| Crystal | Symmetry | Theory | Other spins edge below the valence band top [eV] | Other spins edge above the conduction band bottom [eV] |
|---|---|---|---|---|
| Sr3GdRhO6 | R-3c | r²SCAN | 0.04 | 0.01 |
| C<sub>22</sub>H<sub>20</sub>CuN<sub>4</sub>O<sub>6</sub> | #2 | r2SCAN+rVV10 | 0.71 | 0.02 |